Simulation summary

BiScTe3 (space group R3m) was studied in r²SCAN+rVV10, where its unit-cell volume (hexagonal axes) equals 486.0 Å³ and its number of atoms in the cell equals 15. SrPb2I2Br4 (space group Pm) was studied in r²SCAN+rVV10, where its unit-cell volume (18 atoms) equals 689.5 Å³. KLiSi2O5 (space group P21) was studied in r2SCAN meta-GGA, where its unit-cell volume (18 atoms) equals 235.3 Å³ and its volume per atom equals 13.07 Å³. Li2CuGe (space group F-43m) was studied in GGA-PBEsol, where its unit-cell volume equals 203.6 Å³, its number of atoms in the cell equals 16 and its volume per atom equals 12.73 Å³. Within r²SCAN+D4+SOC, xenon (Xe) (space group Fm-3m) is found to have a unit-cell volume of 247.7 Å³ and a number of atoms in the cell of 4. HgBe15Se8S8 (space group Fmm2) was studied in r²SCANh, where its unit-cell volume equals 2089 Å³, its number of atoms in the cell equals 128 and its volume per atom equals 16.32 Å³. Within r2SCAN meta-GGA, Na4Mn2Sc3RhO10 (space group P3m1) is found to have a unit-cell volume (20 atoms) of 232.8 Å³ and a volume per atom of 11.64 Å³. Within GFN1-xTB (tight binding), R8 germanium is found to have a unit-cell volume (hexagonal axes) of 538.2 Å³ and a number of atoms in the cell of 24. BaGdZn3GaO7 (space group P6_3mc) was studied in r2SCAN meta-GGA, where its unit-cell volume (Z = 2) equals 364.5 Å³. Within r2SCAN meta-GGA, Zr3TiZn8 (space group P3m1) is found to have a unit-cell volume of 193.7 Å³ and a number of formula units Z of 1. Within r²SCAN+U, LiCrMo2O8 (space group P-1) is found to have a unit-cell volume (Z = 2) of 312.0 Å³. MgHg3S2Te2 (space group P3m1) was studied in PBE+D3(BJ), where its unit-cell volume equals 237.2 Å³, its number of formula units Z equals 1 and its volume per atom equals 29.65 Å³.